LiTlMoO₄ [Cm] was studied in r²SCAN, where its V_zz at the Li nucleus equals -0.048 ×10²¹ V/m², its Li quadrupolar asymmetry parameter η_Q equals 0.27, its Li NQCC (absolute value) equals 0.046 MHz, its highest ν_NQR(Li) equals 0.023 MHz, its V_zz at the Tl nucleus equals -7.66 ×10²¹ V/m² and its Tl quadrupolar asymmetry parameter η_Q equals 0.15.

Within r2SCAN+rVV10, Ba₂Pt₄InBi₃ [P-4m2] is found to have a V_zz at the Ba nucleus of -1.04 ×10²¹ V/m², a Ba quadrupolar asymmetry parameter η_Q of 0.74, a Ba NQCC (absolute value) of 5.94 MHz, a highest ν_NQR(Ba) of 3.23 MHz, a V_zz at the In nucleus of -2.16 ×10²¹ V/m² and an In quadrupolar asymmetry parameter η_Q of 0.00.

Within r²SCAN, FePd₅Ag₂ [I4/mmm] is found to have a V_zz at the Fe nucleus of -1.57 ×10²¹ V/m², a Fe quadrupolar asymmetry parameter η_Q of 0.00, a V_zz at the Ag nucleus of -0.63 ×10²¹ V/m² and an Ag quadrupolar asymmetry parameter η_Q of 0.00.

Within r2SCAN+rVV10, C17H13ClN4O [P-1] is found to have a V_zz at the O nucleus of -13.5 ×10²¹ V/m², an O quadrupolar asymmetry parameter η_Q of 0.81, an O NQCC (absolute value) of 8.33 MHz, a highest ν_NQR(O) of 2.27 MHz, a V_zz at the Cl nucleus of 34.9 ×10²¹ V/m² and a Cl quadrupolar asymmetry parameter η_Q of 0.13.

SrGa₂Al [Pnma] was studied in r²SCAN, where its V_zz at the Sr nucleus equals 0.95 ×10²¹ V/m², its Sr quadrupolar asymmetry parameter η_Q equals 0.80, its Sr NQCC (absolute value) equals 6.97 MHz, its highest ν_NQR(Sr) equals 1.10 MHz, its V_zz at the Al nucleus equals 0.96 ×10²¹ V/m² and its Al quadrupolar asymmetry parameter η_Q equals 0.67.

Within r²SCAN, actinium oxybromide [P4/nmm] is found to have a V_zz at the Br nucleus of -1.18 ×10²¹ V/m², a Br quadrupolar asymmetry parameter η_Q of 0.00, a Br NQCC (absolute value) of 8.81 MHz and a highest ν_NQR(Br) of 4.40 MHz.

Within r²SCAN, Ba₂Ga₄AlGe₃ [P-4m2] is found to have a V_zz at the Ba nucleus of 1.66 ×10²¹ V/m², a Ba quadrupolar asymmetry parameter η_Q of 0.02, a Ba NQCC (absolute value) of 9.45 MHz, a highest ν_NQR(Ba) of 4.72 MHz, a V_zz at the Al nucleus of -1.62 ×10²¹ V/m² and an Al quadrupolar asymmetry parameter η_Q of 0.00.

Within r²SCAN, NiPt₆Sb [Fmmm] is found to have a V_zz at the Ni nucleus of 4.09 ×10²¹ V/m², a Ni NQCC (absolute value) of 16.0 MHz, a highest ν_NQR(Ni) of 8.80 MHz, a V_zz at the Sb nucleus of 6.78 ×10²¹ V/m² and a Sb quadrupolar asymmetry parameter η_Q of 0.35.

LaSc2S3 [P-3m1] was studied in r²SCAN, where its V_zz at the La nucleus equals -7.87 ×10²¹ V/m², its La quadrupolar asymmetry parameter η_Q equals 0.00, its La NQCC (absolute value) equals 39.2 MHz, its highest ν_NQR(La) equals 8.40 MHz, its V_zz at the Sc nucleus equals 0.05 ×10²¹ V/m² and its Sc quadrupolar asymmetry parameter η_Q equals 0.00.

WMnFe [Imma] was studied in r²SCAN, where its V_zz at the Fe nucleus equals -2.82 ×10²¹ V/m² and its Fe quadrupolar asymmetry parameter η_Q equals 0.26.

YZr₂Co₂ [I4/mmm] was studied in r²SCAN, where its V_zz at the Y nucleus equals 5.01 ×10²¹ V/m², its Y quadrupolar asymmetry parameter η_Q equals 0.00, its V_zz at the Zr nucleus equals 6.63 ×10²¹ V/m², its Zr quadrupolar asymmetry parameter η_Q equals 0.00, its Zr NQCC (absolute value) equals 28.2 MHz and its highest ν_NQR(Zr) equals 8.46 MHz.

Within r2SCAN+U+rVV10, CsNiRhBr₆ [P312] is found to have a V_zz at the Cs nucleus of -8.36 ×10²¹ V/m², a Cs quadrupolar asymmetry parameter η_Q of 0.00, a Cs NQCC (absolute value) of 0.693 MHz, a highest ν_NQR(Cs) of 0.149 MHz, a V_zz at the Ni nucleus of 0.50 ×10²¹ V/m² and a Ni quadrupolar asymmetry parameter η_Q of 0.00.